Compound; Symmetry; Case; Method; Remark; Specific surface energy [J/m²]
orthorhombic Ir2WO6(120) surface; Pbcn, No. 60; -; DFT-r2SCAN; -; 1.57
trigonal CsSbP2S6(11-20) surface; P3, No. 143; -; r²SCAN+rVV10; perhaps lowered by a distortion; 0.22
La2YHfAs4; P2/m; (111) surface, ending in As over La2YHfAs2; r²SCAN+rVV10; -; 0.84
tetragonal Pt4Au(100) surface; I4/m, No. 87; 9.4-Å-thick slab; HISS; doubtful: it includes the strain energy of another functional's geometry; 1.96
Al12Si; Im-3; (001) surface, 3.8 Å film; DFT (LDA); doubtful: it includes the strain energy of another functional's geometry; 1.07
tetragonal AgCuZnSnSe4(110) surface; I-4, No. 82; -; DFT-r2SCAN; may be polar; 0.43
orthorhombic RbSrCl3(100) surface; Pnma, No. 62; 7.9-Å-thick slab; HISS; doubtful: it includes the strain energy of another functional's geometry; 0.26
trigonal DySnSbO6(2-1-12) surface; P312, No. 149; -; DFT-r2SCAN; -; 1.30
CrRhSnO6; P42nm; (100) surface, ending in 3 O over CrRhSn; DFT-r2SCAN; -; 1.41
tetragonal ScTaRu2(100) surface; P4/mmm, No. 123; a half-occupied layer of Ru termination above ScTa; DFT-r2SCAN; -; 2.62
tetragonal Cd4TeSe3(001) surface; I-42m, No. 121; -; DFT-r2SCAN; -; 0.43
tetragonal CuAuInAlSe4(102) surface; I-4, No. 82; -; r²SCAN+rVV10; -; 0.47
orthorhombic EuSi6(110) surface; Cmcm, No. 63; 2 Si termination above Eu; DFT-r2SCAN; -; 0.71
pavonite (AgBi3S5); -; (001) slab, a half-occupied layer of Ag termination above S; DFT-r2SCAN; -; 0.35
tetragonal Ta2Co2AlGe(110) surface; P-4m2, No. 115; -; DFT-r2SCAN; -; 2.40
cubic TaCr2(110) surface; Fd-3m, No. 227; spin-unpolarized; DFT-r2SCAN; -; 3.54
monoclinic CaMo5O8(001) surface; P21/c, No. 14; -; DFT-r2SCAN; -; 1.23
tetragonal Mn4Ir2Zn2C(001) surface; P4/mmm, No. 123; -; DFT-r2SCAN; -; 1.51
tetragonal MnCo4Ga5(101) surface; P4/mmm, No. 123; CoGa termination above CoGa and MnGa; DFT-r2SCAN; -; 1.94
Ba3HfTa4O15; Pc; (001) surface; DFT-r2SCAN; -; 1.11
orthorhombic Ag2Ti2VO6(PO4); Pna21, No. 33; (001) slab; r²SCAN+rVV10; -; 0.91
Te5Se; P2/c; (001) surface; DFT-r2SCAN; -; 0.06
tetragonal TaAs(112) surface; I41md, No. 109; -; DFT-r2SCAN; -; 2.01
hexagonal Fe6Si2B(11-21) surface; P-62m, No. 189; -; DFT-r2SCAN; -; 2.21
orthorhombic LiTbO2(001) surface; Pnma, No. 62; Li termination above a half-occupied layer of O, O and Tb; DFT-r2SCAN; -; 1.16
cubic NF3(321) surface; I-43d, No. 220; -; r²SCAN+rVV10; -; 0.07
tetragonal CsRbH2Cl4(100) surface; I422, No. 97; 3.6-Å-thick slab; SG4; doubtful: it includes the strain energy of another functional's geometry; 0.09
SrIr2In2; I4/mmm; (100) surface, 9.0 Å film; SevenNet-l3i5 (machine-learned potential); -; 0.73
tetragonal TiAuGa2(100) surface; P4/mmm, No. 123; -; DFT-r2SCAN; -; 1.45
Ba4P2O; Cmce; (110) surface, ending in half a plane of O over P; r²SCAN+rVV10; -; 0.66
tetragonal ScAsS(100) surface; P4/nmm, No. 129; 7.3-Å-thick slab; DFT (LDA); doubtful: it includes the strain energy of another functional's geometry; 0.95
rock-salt YbS(100) surface; -; YbS termination above YbS; DFT-r2SCAN; -; 0.66